{"formula": "Rb2KHgF5", "sg": "Immm", "xc": "r2SCAN meta-GGA", "number of electrons in occupied 4p states per Rb atom": 6.0, "barycentre of the filled part of the Rb 4p band referenced to the valence band edge Ev [eV]": -8.79, "number of electrons in occupied 3p states per K atom": 6.0, "barycentre of the filled part of the K 3p band referenced to the valence band edge Ev [eV]": -12.36, "number of electrons in occupied 5d states per Hg atom": 9.9, "barycentre of the filled part of the Hg 5d band referenced to the valence band edge Ev [eV]": -4.19}
{"formula": "AgNbTe2", "sg": "Cm", "xc": "r2SCAN+rVV10", "number of electrons in occupied 5p states per Te atom": 4.3, "normalized first moment of the occupied Te 5p projected density of states about EF [eV]": -3.51}
{"formula": "C15H10Cl2N2O2", "sg": "P-1", "xc": "r2SCAN+rVV10", "number of electrons in occupied 2p states per C atom": 2.7, "barycentre of the filled part of the C 2p band referenced to the valence band edge Ev [eV]": -5.17, "number of electrons in occupied 1s states per H atom": 0.7, "barycentre of the filled part of the H 1s band referenced to the valence band edge Ev [eV]": -6.27, "number of electrons in occupied 2p states per O atom": 4.6, "barycentre of the filled part of the O 2p band referenced to the valence band edge Ev [eV]": -3.59}
{"formula": "SrRu2GeP", "sg": "I4mm", "xc": "r2SCAN meta-GGA", "number of electrons in occupied 3p states per P atom": 3.5, "normalized first moment of the occupied P 3p projected density of states about EF [eV]": -4.45}